First-principles data

B4PAsSb2 (space group R3m) was studied in r²SCAN, where its lowest optical phonon at the zone centre (negative if imaginary) equals 85.49 cm⁻¹, its mean lattice thermal conductivity at 300 K equals 129.4 W/(m K), its lattice thermal conductivity across the c axis at 300 K equals 158.0 W/(m K), its lattice thermal conductivity along the c axis at 300 K equals 72.10 W/(m K) and its mean lattice thermal conductivity at 300 K with a single isotope of each element equals 152.9 W/(m K).
Within strained cells' levels (r2SCAN, without spin-orbit coupling), ZnInPS (space group R3m) is found to have a holes' deformation potential of 3.0 eV.